1. Ni$_3$Ba$_2$F$_{10}$ [C2/m], at 300 K: r2SCAN+U lattice thermal conductivity 1.5 W/(m K), isotopically pure lattice thermal conductivity 1.5 W/(m K), lattice thermal conductivity in 100 nm grains 1.3 W/(m K), lattice thermal diffusivity 0.55 mm²/s, isochoric heat capacity 2.71 MJ/(m³ K), heat capacity weighted anharmonic linewidth percent of frequency 4.4
2. Ni$_7$CoSi$_8$ [P$\bar{1}$], at 300 K: r2SCAN meta-GGA (remark: metallic, and in good metals electrons carry most of the heat; the lattice part leaves out scattering by electrons, so may be too high) lattice thermal conductivity within one 100 nm grain (a) 6.8 W/(m K), lattice thermal conductivity within one 100 nm grain (b) 6.7 W/(m K), lattice thermal conductivity within one 100 nm grain (c) 6.3 W/(m K)